First-principles data

optB88-vdW gives rhombohedral Sb (R-3m) a unit cell volume (hexagonal axes) of 192.5 Å³, a number of atoms in the cell of 6 and a volume per atom of 32.08 Å³. r2SCAN meta-GGA gives NbVRh (Imma) a unit cell volume of 181.4 Å³ and a number of formula units Z of 4. r2SCAN+U gives AlCuLa$_2$O$_6$ (P2$_1$/c) a unit cell volume (Z = 2) of 233.4 Å³ and a volume per atom of 11.67 Å³. GGA-PBEsol predicts that TaRu3 (P63/mmc) has a unit cell volume of 114.6 Å³ and a number of atoms in the cell of 8. r2SCAN meta-GGA gives C$_2$N$_3$Zr$_8$ (C2/m) a unit cell volume of 398.1 Å³ and a number of formula units Z of 2. GGA-PBEsol predicts that Ag$_2$AuBi$_4$ (C2/m) has a unit cell volume (Z = 2) of 356.2 Å³. GGA-PBEsol gives GePtSiTi$_2$ (Pmc2$_1$) a unit cell volume (Z = 2) of 149.6 Å³. GGA-PBEsol gives ordered Hf$_{0.2}$Ti$_{0.8}$N (I4/m) a unit cell volume of 196.5 Å³ and a number of atoms in the cell of 20. PBE+D3(BJ) predicts that Mo3WS8 (Imm2) has a unit cell volume of 415.3 Å³ and a number of atoms in the cell of 24. GGA-PBEsol predicts that Pb$_2$STe (P4/mmm) has a unit cell volume of 118.9 Å³ and a number of formula units Z of 1. HSE06 hybrid DFT predicts that AgO$_3$Ta (P4/mbm) has a unit cell volume (10 atoms) of 122.0 Å³ and a volume per atom of 12.20 Å³. r2SCAN meta-GGA predicts that AsCuTi (P4/nmm) has a unit cell volume (Z = 2) of 86.40 Å³ and a volume per atom of 14.40 Å³. GGA-PBE predicts that Na4RuO4 (I4/m) has a unit cell volume of 247.0 Å³, a number of formula units Z of 2 and a volume per atom of 13.72 Å³. DFT-LDA gives NiSbSn (R-3m) a unit cell volume (hexagonal axes) of 356.2 Å³ and a number of atoms in the cell of 18. r2SCAN+rVV10 gives AgAlGeO4 (I-4) a unit cell volume of 195.6 Å³ and a number of atoms in the cell of 14. r2SCAN+rVV10 predicts that CuScSrTe$_3$ (P2$_1$/m) has a unit cell volume of 341.9 Å³, a number of atoms in the cell of 12 and a volume per atom of 28.49 Å³. r2SCAN meta-GGA gives Ca$_2$InRh$_4$Sb$_3$ (P$\bar{4}$m2) a unit cell volume (Z = 1) of 210.1 Å³. HISS predicts that Mg3Sc4Al (P4/mmm) has a unit cell volume (8 atoms) of 177.5 Å³. GGA-PBEsol predicts that Ir$_3$O$_8$Ru (Immm) has a unit cell volume of 250.8 Å³, a number of atoms in the cell of 24 and a volume per atom of 10.45 Å³. r2SCAN meta-GGA predicts that ordered MgSnS$_{1.5}$Se$_{0.5}$ (R$\bar{3}$m) has a unit cell volume (hexagonal axes) of 522.5 Å³, a number of atoms in the cell of 24 and a volume per atom of 21.77 Å³. GGA-PBEsol predicts that LiRbTe$_2$Zn (I$\bar{4}$m2) has a unit cell volume of 287.4 Å³ and a number of atoms in the cell of 10. GGA-PBEsol predicts that Ga$_2$InPSb$_2$ (I$\bar{4}$m2) has a unit cell volume (Z = 2) of 328.4 Å³. CHGNet 0.3.0 (machine-learned potential) gives AlIn$_2$P$_3$ (P$\bar{3}$m1) a unit cell volume of 119.3 Å³ and a number of formula units Z of 1. r2SCAN meta-GGA gives Au$_3$CsSe$_2$ (P$\bar{3}$m1) a unit cell volume of 188.9 Å³ and a number of formula units Z of 1.